Calculated properties

DFT (r2SCAN) run on CsSb(AsO4)2 [P-3] finished: energy above hull (E_hull) = 0.0 meV/atom, E_coh = 4.18 eV atom⁻¹, density = 4.33 g cm⁻³, formation energy with SOC = -1.533 eV atom⁻¹
r2SCAN+rVV10 run on Mn2Se3 [R-3m] finished: distance between the nearest manganese and selenium atoms = 2.49 Å
DFT (r2SCAN) run on MnNb4S8 [P63/mmc] finished: stiffness coefficient c11 = 195 GPa, stiffness coefficient c12 = 58.6 GPa, stiffness coefficient c13 = 19.2 GPa, stiffness coefficient c33 = 82.6 GPa, stiffness coefficient c44 = 33.1 GPa
r2SCAN-L run on Sn3TeS3Se2 [Cm] (remark: doubtful: it includes the strain energy of another functional's geometry) finished: E_form = -0.4 eV atom⁻¹
r2SCAN+rVV10 with HSE06 band edges run on BiSb7Te12 [C2/m], Bi_i, at the allowed chemical potentials that minimize its formation energy (remark: further charges may be stable) finished: defect formation energy at mid-gap = 2.00 eV
DFT (r2SCAN) run on Au8In3 [C2/m] finished: modulus of elasticity in shear = 10.1 GPa, elastic modulus = 29.4 GPa, Poisson's coefficient ν = 0.45, density = 15.6 g cm⁻³, bulk modulus under hydrostatic loading = 87.6 GPa, universal elastic anisotropy index = 15
DFT (r2SCAN) run on Lu3TlC [Pm-3m] finished: theoretical E_g = 0.0 eV
r2SCAN+U run on Li2Mn5Si5O16 [P1] (remark: the magnetic order is undecided) finished: magnetization M = 0.2 Bohr magnetons per atom
DFT (r2SCAN) run on Nb4InGeC2 [P-6m2] finished: average volume of niobium atoms by Bader partitioning = 13.7 Å³, average volume of indium atoms by Bader partitioning = 23.4 Å³, average volume of germanium atoms by Bader partitioning = 19.5 Å³, average volume of carbon atoms by Bader partitioning = 11.5 Å³
r2SCAN0 run on CsO2Cl [Cmcm], (100)-plane biaxial strain: -1.5% finished: theoretical lowest direct bandgap = 5.572 eV
DFT (r2SCAN) run on RbBi3O4Cl2 [Amm2] finished: energy above hull (E_hull) = 17 meV/atom, E_coh = 3.67 eV atom⁻¹, density = 6.80 g cm⁻³, formation energy with SOC = -1.381 eV atom⁻¹
DFT (r2SCAN) run on BaSrPd2Ga2 [P-3m1] finished: absorption cross section per unit volume of a small sphere in water from 400 to 700 nm = 34 μm²/μm³, absorption cross section per unit volume of a small sphere in water from 700 to 1350 nm = 7.9 μm²/μm³
HSE06 with spin–orbit coupling run on ZrPN3 [C2/c], electron carriers finished: thermopower S with 1e+18 carriers/cm³ at 300 K = -581 μV K⁻¹, thermopower S with 1e+19 carriers/cm³ at 300 K = -385 μV K⁻¹, thermopower S with 1e+20 carriers/cm³ at 300 K = -202 μV K⁻¹, thermopower S with 1e+21 carriers/cm³ at 300 K = -49 μV K⁻¹
DFT (r2SCAN) run on Cs2EuF6 [P-3m1] finished: energy above hull (E_hull) = 0.0 meV/atom, E_coh = 4.11 eV atom⁻¹, density = 4.83 g cm⁻³
r2SCAN with HSE06 band edges run on La2ScAlO6 [P21/c], interstitial H, in the growth that favours it most finished: defect formation energy at mid-gap = 1.79 eV
DFT (r2SCAN) run on CaMgGe [Pnma] finished: r.m.s. amplitude of vibration of germanium parallel to the a axis at 298 K = 0.090 Å, root mean square displacement (RMSD) of Ge along the crystallographic b axis at 298 K = 0.086 Å, rms thermal displacement of Ge atoms parallel to c at 298 K = 0.092 Å
DFT (r2SCAN) run on Sc6P5S [C2/m] finished: E_form = -1.8 eV atom⁻¹
DFT (r2SCAN) run on Sr3Ag2Ga9 [Immm] finished: E_form = -0.4 eV atom⁻¹
CAM-B3LYP run on mercuric chloride [Pnma], r2SCAN+rVV10 optimized structure finished: theoretical minimum direct band gap = 7.11 eV [measured: band gap 4.4 eV]
r2SCAN with spin–orbit coupling run on Th2Re2Si2C [C2/m], electron carriers (remark: The undoped crystal's own electrons and holes change the coefficient by 10 μV/K or more up to 10²¹ per cm³ at 300 K, up to 10²¹ at 600 K and up to 10²¹ at 900 K, and the second set's often at heavier doping and lower temperature too. Those values hang on the overlap, and on giving electrons and holes the same relaxation time. r2SCAN can close a real gap. HSE06 gives these bands no gap) finished: maximum S²σ/τ at 300 K = 3.3 ×10¹⁰ W/(m K² s), maximum S²σ/τ at 600 K = 6.1 ×10¹⁰ W/(m K² s), maximum S²σ/τ at 900 K = 5.9 ×10¹⁰ W/(m K² s)
r2SCAN with HSE06 band edges run on Cu2ZnSiS4 [Pmn21], interstitial H, in the growth that favours it most finished: defect formation energy at mid-gap = 1.94 eV
DFT (r2SCAN) run on Hf2TiNi2Pd2As4 [Pm] finished: Pd 4d orbital occupancy per atom = 9.1, normalized first moment of the occupied Pd 4d projected density of states about E_F = -4.19 eV, As 4s orbital occupancy per atom = 1.6, normalized first moment of the occupied As 4s projected density of states about E_F = -12.20 eV, As 4p orbital occupancy per atom = 3.8, normalized first moment of the occupied As 4p projected density of states about E_F = -4.39 eV
DFT (r2SCAN) run on AuIn2Ga [R3m] finished: plasma energy = 7.48 eV, r.m.s. Fermi speed = 12.1 ×10⁵ m/s, λ × ρ_0 = 10.9 ×10⁻¹⁶ Ω m², lowest Drude plasma frequency = 7.18 eV, plasma frequency along the direction where it is highest = 8.06 eV, ρλ along the most favorable axis = 9.81 ×10⁻¹⁶ Ω m²
DFT (r2SCAN) run on ordered Zr0.5Ti0.5Si [P21/m] finished: stiffness coefficient c46 = -4.8 GPa
DFT (r2SCAN) run on UZrN2 [R-3m] finished: magnetization M = 0.5 Bohr magnetons per atom
DFT (r2SCAN) run on Mg2Ag3Al [Cmmm] finished: average Mg Bader charge = 1.57 e, average Ag Bader charge = -1.38 e, average Al Bader charge = 1.00 e
r2SCAN+U+rVV10 run on NaIn2VCl6 [Pnnm] finished: Na-site V_zz = 0.055 ×10²¹ V/m², EFG asymmetry parameter η at the Na site = 0.90, absolute value of eQV_zz/h at the sodium nucleus = 0.139 MHz, frequency of the uppermost Na NQR line = 0.078 MHz, In-site V_zz = -1.40 ×10²¹ V/m², EFG asymmetry parameter η at the In site = 0.43
r2SCAN+rVV10 shifted to the HSE06 gap run on AgRuBrCl6 [P1] finished: lowest photon energy with direct absorption coefficient α_dir ≥ 10 μm⁻¹ = 1.36 eV
r2SCAN+rVV10 run on NaTmBr4 [P2/m] (remark: 4f levels left out) finished: energy above hull (E_hull) = 18 meV/atom, density = 4.61 g cm⁻³
DFT (r2SCAN) run on ordered Ta0.5Nb0.5Pd3 [Pmm2] finished: stiffness coefficient c11 = 362 GPa, stiffness coefficient c12 = 135 GPa, stiffness coefficient c13 = 158 GPa, stiffness coefficient c22 = 376 GPa, stiffness coefficient c23 = 152 GPa, stiffness coefficient c33 = 348 GPa
DFT (r2SCAN) run on LaRu2B2 [I4/mmm] finished: absolute value of eQV_zz/h at the ruthenium nucleus = 175 MHz, frequency of the uppermost Ru NQR line = 52.5 MHz, B-site V_zz = 1.56 ×10²¹ V/m², EFG asymmetry parameter η at the B site = 0.00, absolute value of eQV_zz/h at the boron nucleus = 1.53 MHz, frequency of the uppermost B NQR line = 0.766 MHz
hybrid DFT (HSE06) run on ordered Cd0.5Zn0.5Te [Cm], V_Cd, site at 0.24 0 0.91, multiplicity 2, Wyckoff letter a finished: (2+/1+) CTL above the VBM = 0.16 eV, (2+/1+) CTL below the CBM = 1.68 eV, (1-/2-) CTL above the VBM = 0.65 eV, (1-/2-) CTL below the CBM = 1.19 eV